First-principles data

At the r2SCAN level, Rb2GeF6 [P-3m1] shows a unit-cell volume of 141.1 Å³ and a number of formula units Z of 1. At the PET-MAD-S 1.6 (machine-learned potential) level, V4Nb [R-3m] shows a unit-cell volume (hexagonal axes) of 217.9 Å³, a number of atoms in the cell of 15 and a volume per atom of 14.53 Å³. At the LDA level, tetragonal MgHgSi₂Sb₄ [I-4] shows a unit-cell volume of 466.7 Å³ and a number of formula units Z of 2. At the PBEsol level, rock-salt YN [Fm-3m] shows a unit-cell volume of 114.0 Å³ and a number of atoms in the cell of 8.